At the r2SCAN+rVV10 with HSE06 band edges level, the Te self-interstitial (Te_i) in tetragonal MgZnTe2 in #122 (in the growth that favours it most) (remark: further charges may be stable) shows a formation energy with Fermi level in mid gap of 1.88 eV.

At the r2SCAN + SOC level, orthorhombic Ca2MnSb2 in #36 shows a magnetic anisotropy constant of 0.12 MJ/m³ and a magnetic anisotropy energy of 0.11 meV per magnetic atom.

According to r2SCAN meta-GGA, hexagonal Ca6SeS5 in #189 has a hole mass (harmonic mean over directions) of 0.513 m_e.

At the r2SCAN meta-GGA level, orthorhombic SrCaNi2In4 in #38 shows a reflectance (450 nm) of 53 %, a reflectance (550 nm) of 51 %, a reflectance (633 nm) of 48 % and a reflectance (650 nm) of 48 %.

According to MS-PBEl, CaLa2Zn in P4/mmm (-1.6% biaxial strain in the (100) plane) (remark: doubtful) has a mean Fermi velocity of 2.473 10⁵ m/s.

At the rVV10 level, cubic Fe3PdC in #221 shows a formation energy of 0.1 eV/atom.

As measured, Cu2GeS3 (Cc) has a formation enthalpy of -213.7 kJ/mol (298 K, EMF). At the r2SCAN meta-GGA level, monoclinic Cu2GeS3 in #9 shows a formation energy of -0.4 eV/atom.

At the r2SCAN meta-GGA level, the (10-10) surface of ScAg2InO4 in P-3m1 (8.4 Å film) shows a surface energy of 0.9 J/m2.

According to r2SCAN + SOC, holes in the valence band of orthorhombic SnB4O7 in #31 has a highest power factor over relaxation time (300 K) of 5.7 ×10¹⁰ W/(m K² s), a highest power factor over relaxation time (600 K) of 19 ×10¹⁰ W/(m K² s) and a highest power factor over relaxation time (900 K) of 32 ×10¹⁰ W/(m K² s).

At the r2SCAN meta-GGA level, monoclinic LaPd9Cu3 in #12 shows a resistivity times mean free path along worst axis of 19.5 ×10⁻¹⁶ Ω m².

According to r2SCAN meta-GGA, La2Ir4SnSb3 in P-4m2 has a unscreened plasma energy of free electrons of 3.52 eV, a least unscreened plasma energy over polarisations of 2.88 eV, a lowest plasmon of 16.08 eV, a sunlight absorbed by an opaque piece of 51 %, a daylight through a 10 nm film of 31 % and a width of hyperbolic range of 0.00 eV.

At the r2SCAN+rVV10 level, tetragonal La8Sb5As in #82 shows a net magnetic moment of 0.0 μB/atom.

At the r2SCAN + SOC level, trigonal Sr2Zn2O2TeSe in #156 shows a undoped conductivity over relaxation time (600 K) of 2.6e-05 ×10¹⁸ per Ω m s and a undoped conductivity over relaxation time (900 K) of 0.0022 ×10¹⁸ per Ω m s.

According to r2SCAN meta-GGA, U3Pt4 in R-3 has an electrons per atom (filled shells, U 6d) of 2.6, a band centre from the Fermi level (filled shells, U 6d) of -3.32 eV, an electrons per atom (filled shells, U 5f) of 2.9, a band centre from the Fermi level (filled shells, U 5f) of -0.79 eV, an electrons per atom (filled shells, Pt 5d) of 8.8 and a band centre from the Fermi level (filled shells, Pt 5d) of -3.78 eV.

At the r2SCAN meta-GGA level, tetragonal Ti4WAu3 in #123 shows a states at Fermi level with spin-orbit coupling of 0.86 per eV per atom.

At the r2SCANh level, monoclinic Ag2HgSiSeS3 in #8 shows a volume of 23 Å³/atom.